Calculated properties

Fe3ZnC (R-3m)
functional: r2SCAN meta-GGA
energy of formation: 0.1 eV/atom

LaAuZn2 (Amm2)
functional: r2SCAN meta-GGA
mean Bader basin volume (La): 21.9 Å³
mean Bader basin volume (Au): 25.4 Å³
mean Bader basin volume (Zn): 17.5 Å³

YSeCl (F-43m)
functional: DFT (PBEsol)
lowest optical phonon at the zone centre (negative if imaginary): 140.3 cm⁻¹
mean electronic relative permittivity: 6.117
onset of strong absorption (10 per μm): 2.992 eV
reflectance at 589 nm: 23.05 %
refractive index at 589 nm: 2.847
extinction coefficient at 589 nm: 0.000

C16H12CoN2O6 (P21/c)
functional: r2SCAN+rVV10 shifted to the HSE06 gap
onset of direct absorption at 1 per μm: 4.11 eV
calculated onset above band gap: 0.35 eV
direct absorption at 589 nm: 0.00 per μm
efficiency of an ideal solar cell 0.5 μm thick by direct absorption: 0.0 %

La2Zn5Si3 (P4mm)
functional: r2SCAN meta-GGA
volume: 19 Å³/atom

CaPdIn6 (P4/mmm)
functional: r2SCAN meta-GGA
bulk modulus: 55 GPa

ZrSe2 on WSe2
functional: r2SCAN+rVV10 with HSE06 band edges
remark: this method failed a lab check: barrier for holes
hole barrier from the lower sheet into the upper: 0.710 eV

orthorhombic LaAsTe(100)/rhombohedral InSe(0001) interface
functional: r2SCAN+rVV10 with HSE06 band edges
valence offset (film less substrate): 1.26 eV
conduction offset (film less substrate): 0.589 eV

BaSr17 (C2/m)
functional: r2SCAN meta-GGA
density: 2.59 g/cm³

BaY2Si2O7F2 (10-3) surface (P-1), terminated by a half-occupied layer of O, with a half-occupied layer of O and F beneath, from the bulk band edges
functional: HSE06 hybrid DFT
surface electron affinity: 1.2 eV

Fe2MnGa (I4/mmm)
functional: r2SCAN meta-GGA
energy of formation: -0.1 eV/atom

Tl6MgI2Br6 (Fm-3m)
functional: r2SCAN+rVV10
energy above hull: 78 meV/atom
cohesive energy: 2.82 eV/atom
density: 5.58 g/cm³
formation energy with spin-orbit coupling: -0.904 eV/atom

Er3Ni6Si2 (Im-3m)
functional: r2SCAN meta-GGA
electrons per atom (filled shells, Er 5d): 2.3
band centre from the Fermi level (filled shells, Er 5d): -2.67 eV
electrons per atom (filled shells, Ni 3d): 8.9
band centre from the Fermi level (filled shells, Ni 3d): -2.22 eV
electrons per atom (filled shells, Si 3p): 3.2
band centre from the Fermi level (filled shells, Si 3p): -3.91 eV

BaCa2Zn3 (P4/mmm)
functional: r2SCAN meta-GGA
quadrupole coupling size (Ca): 1.37 MHz
highest NQR line (Ca): 0.294 MHz

La7Ir2Te2 (Imm2)
functional: r2SCAN meta-GGA
states at the Fermi level: 0.68 per eV per atom

CuAu5 (Amm2)
functional: r2SCAN meta-GGA
energy of formation: 0.0 eV/atom